Computed values

PET-OMat-S+D3(BJ) (machine-learned potential) run on In₂IBr [P1̄] finished: volume of the conventional unit cell (8 atoms) = 313.2 Å³
PBEsol run on Hg₂OS [Cm] finished: cell volume V = 321.8 Å³, number of atoms in the cell = 16
HSE06+D3 run on gamma-InSe [R3m] finished: unit-cell volume (hexagonal axes, 12 atoms) = 361.3 Å³
r2SCAN run on HfH₃ [Fm3̄m] finished: unit cell volume = 107.8 Å³, number of atoms in the cell = 16